Calculated properties

Crystal & Symmetry & System & Method & Electronic heat capacity coefficient [mJ/(mol K²)] \\
\hline
V$_2$Sn$_2$SSe$_7$ & P3m1 & fixed Ti$_2$V$_2$SSe$_7$ cell & PBEsol+DMFT & 29.22 \\
Cu$_3$Mg$_3$S$_4$Te$_2$ & P3m1 & external pressure of 2 GPa & PBEsol+DMFT & 16.38 \\